{"compound": "Y₆RhO₁₂", "space_group": "R3̄, #148", "method": "DFT (r2SCAN)", "occupation n_4d per Y atom": 1.2, "occupied Y 4d band center relative to the valence band maximum [eV]": -2.16, "occupation n_4d per Rh atom": 6.4, "occupied Rh 4d band center relative to the valence band maximum [eV]": -4.61, "occupation n_2p per O atom": 4.9, "occupied O 2p band center relative to the valence band maximum [eV]": -1.69}
{"compound": "LiNbO3-type MnTiO₃", "method": "r2SCAN+U", "me* (DOS) [m₀]": 16, "effective density of states in the conduction band at 300 K [cm⁻³]": 1.6e+21, "energy distance to the next-lowest conduction band with the same spin orientation [eV]": 0.00, "hole effective mass [m₀]": 6.4, "hole DOS effective mass [m₀]": 20, "hole effective density of states (Nv) at 300 K [cm⁻³]": 2.2e+21}
{"compound": "PdSbF₆", "space_group": "Fm3̄m, #225", "method": "DFT (r2SCAN)", "saturation magnetic polarisation Js [T]": 0.082, "spin polarisation at the Fermi level [%]": -77}
{"compound": "Y₅SbS₄", "space_group": "Immm, #71", "method": "DFT (r2SCAN)", "width of the photon-energy range with hyperbolic dispersion [eV]": 0.00, "average imaginary part of the interband relative permittivity (800–2500 nm)": 12}
{"compound": "PdGaAl", "space_group": "F4̄3m, #216", "method": "DFT (r2SCAN)", "occupation n_4d per Pd atom": 9.3, "normalized first moment of the occupied Pd 4d projected density of states about EF [eV]": -4.14, "occupation n_4s per Ga atom": 1.1, "normalized first moment of the occupied Ga 4s projected density of states about EF [eV]": -6.68, "occupation n_4p per Ga atom": 2.1, "normalized first moment of the occupied Ga 4p projected density of states about EF [eV]": -3.36}
{"compound": "CaPbSn2S4", "space_group": "P2/m", "method": "hybrid DFT (HSE06)", "theoretical smallest direct band-gap energy Eg,dir [eV]": 0.40, "theoretical Eg (with SOC) [eV]": 0.00}
{"compound": "Y₃Ru₂Hg", "space_group": "P4/mmm, #123", "method": "DFT (r2SCAN)", "net magnetic moment μ [μB/atom]": 0.00}
{"compound": "β-CuSCN", "space_group": "P6₃mc, #186", "system": "fluorine substitutional on sulfur", "method": "r2SCAN with HSE06 band edges", "remark": "further charges may be stable", "no-phonon line energy for electron trapping by the defect in charge state 0 [eV]": 1.98, "structural relaxation energy after a defect of charge 0 captures an electron [eV]": 0.49, "average vibrational quantum for electron capture by a centre of charge 0 [meV]": 54, "classical energy barrier to non-radiative electron capture by the defect in charge state 0 [eV]": 1.14, "PL peak position for radiative electron capture by the 0 charge state [eV]": 1.49, "photoluminescence linewidth at 300 K for recombination of a conduction-band electron with the defect in charge state 0 [eV]": 0.43}
{"compound": "Ni₂AuIn", "space_group": "Fm3̄m, #225", "method": "DFT (r2SCAN)", "heat of formation [eV atom⁻¹]": -0.08}
{"compound": "cubic TiN (100)/orthorhombic Rb₂P₃ (011) contact, fit 2", "method": "r2SCAN+rVV10 with HSE06 band edges", "remark": "this method failed a lab check: a barrier's change between two metals on one substrate", "n-type SBH [eV]": 0.716, "p-type SBH [eV]": 0.641}
{"compound": "CuF₂", "space_group": "P4₂/mnm, #136", "system": "(310)-oriented surface", "method": "DFT (r2SCAN)", "surface energy σ [J/m^2]": 0.31}
{"compound": "stannite-type Cu₂ZnSiS₄", "experiment": "Cu2ZnSiS4 (wurtz-stannite, Pmn21): density = 3.968 g/cm³ (300 K, X-ray)", "method": "DFT (r2SCAN)", "ρ [g/cm^3]": 4.05, "energy relative to competing phases [meV per atom]": -13, "cohesive energy per atom [eV atom⁻¹]": 3.88}